Q: What does r²SCAN give for Ca$_3$P$_4$Sr$_2$ (#14)?
A: The hole mass (at 9° from [10−1]) is 0.51 m_e, the hole mass (at 14° from [101]) is 1.8 m_e and the hole mass (along b) is 3.1 m_e.

Task: estimate the r²SCAN result for TiEuN₂ (Pmmn).
Answer: magnetic moment 1.7 μB/atom

Q: What does r²SCAN+rVV10 give for an Au(111)/CdF$_2$(111) (fluorite type) stack (remark: this method failed a lab check: a work of adhesion's change between two substrates)?
A: The work of separation is 0.62 J/m², the work of adhesion (at most twice the metal's surface energy) is 0.62 J/m² and the contact angle is 119 degrees.

Task: estimate the r²SCAN result for BiGaO$_6$Sb (#163).
Answer: states at the Fermi level 0.23 per eV per atom

Q: What does r²SCAN+U give for Bi$_2$CrInO$_6$ (#14)?
A: The energy above hull is 45 meV/atom, the density is 8.91 g/cm³ and the formation energy with spin-orbit coupling is -1.623 eV/atom.

Q: What does GGA-PBEsol give for LaN$_4$Zr$_3$ (#65)?
A: The volume is 13 Å³/atom.

Task: estimate the r²SCAN result for La$_2$N$_6$PuSr$_3$ (#12).
Answer: mean Bader basin volume (Sr) 18.1 Å³, mean Bader basin volume (La) 19.9 Å³, mean Bader basin volume (Pu) 15.5 Å³ and mean Bader basin volume (N) 17.0 Å³

Q: What does r²SCAN+rVV10 give for tetragonal NbAs(001) deposited on cubic C(100)?
A: The shortest distance across is 2.36 Å.

Task: estimate the PET-MAD-S 1.6 (machine-learned potential) result for CuGaLaSr (#216).
Answer: lowest optical phonon at the zone centre (negative if imaginary) 26.71 cm⁻¹

Q: What does r²SCAN+U+rVV10 give for CsI$_6$MgV (#5)?
A: The theoretical band gap is 0.9 eV.

Q: What does r²SCAN+rVV10 give for NpSnCl6 (R-3)?
A: The energy above hull is 53 meV/atom, the cohesive energy is 3.84 eV/atom, the density is 4.08 g/cm³ and the formation energy with spin-orbit coupling is -1.804 eV/atom.

Q: What does r²SCAN give for Sc6AgZn3 (P21/m)?
A: The mean Bader charge (Sc) is 1.32 e, the mean Bader charge (Ag) is -2.36 e and the mean Bader charge (Zn) is -1.85 e.

Task: estimate the r²SCAN result for Nb2RuB2 (P4/mnc).
Answer: elastic constant (C11) 505 GPa, elastic constant (C12) 149 GPa, elastic constant (C13) 204 GPa, elastic constant (C33) 423 GPa, elastic constant (C44) 177 GPa and elastic constant (C66) 171 GPa

Task: estimate the r²SCAN result for F$_{13}$Sb$_4$Tl (#82).
Answer: electron Frohlich coupling 9.01, hole Frohlich coupling 19.5 and mean longitudinal polar phonon 28 meV

Q: What does r²SCAN give for Ga$_5$IrRh$_4$ (#123)?
A: The interband ε2 (3 eV) is 12 and the interband ε2 (5 eV) is 5.1.

Task: estimate the r²SCAN result for Nd$_7$O$_4$Se$_8$V (#55).
Answer: mean field temperature without 4f moments 28 K, Curie Weiss temperature without 4f moments 28 K, magnon bandwidth 15 meV, spin wave stiffness 2.4 meV Å² and exchange stiffness 0.00 pJ/m